V₂Ta₃C₅ (C2/m) | PET-OMAD-S (machine-learned potential) | unit cell volume: 203.4 Å³ | number of formula units Z: 2